Calculated properties

Within r2SCAN+rVV10, amorphous B66N26C8 at 3.087 g/cm³ (remark: a learned potential made the glass; the glass is under strong stress) is found to have a minimum thermal conductivity κ_min at 300 K from the Cahill model of 1.9 W/m·K, a glass-limit thermal conductivity from Cahill's formula for T ≫ Θ_D of 5.3 W/m·K, a v_L of 14.6 km/s and a shear sound velocity of 8.92 km/s.
amorphous SiC₁.₂₀₇N₁.₂₄₁ (2.783 g/cc) was studied in r2SCAN+rVV10 (remark: a learned potential made the glass), where its minimum thermal conductivity κ_min at 300 K from the Cahill model equals 1.6 W/m·K, its glass-limit thermal conductivity from Cahill's formula for T ≫ Θ_D equals 2.6 W/m·K, its v_L equals 10.3 km/s and its shear sound velocity equals 5.98 km/s.
amorphous Al–Hf–O–N (20.8 at.% Al, 17.7 at.% Hf, 51 at.% O and 10.4 at.% N) was studied in r2SCAN+rVV10 (remark: a learned potential made the glass), where its minimum thermal conductivity κ_min at 300 K from the Cahill model equals 1.1 W/m·K, its glass-limit thermal conductivity from Cahill's formula for T ≫ Θ_D equals 1.3 W/m·K, its v_L equals 5.60 km/s and its shear sound velocity equals 3.09 km/s.
Within r2SCAN+rVV10, amorphous Sn–In–Ga–O (24.3 at.% Sn, 7.7 at.% In, 3.2 at.% Ga and 64.9 at.% O) (remark: a learned potential made the glass) is found to have a minimum thermal conductivity κ_min at 300 K from the Cahill model of 0.97 W/m·K, a glass-limit thermal conductivity from Cahill's formula for T ≫ Θ_D of 1.1 W/m·K, a v_L of 5.30 km/s and a shear sound velocity of 2.73 km/s.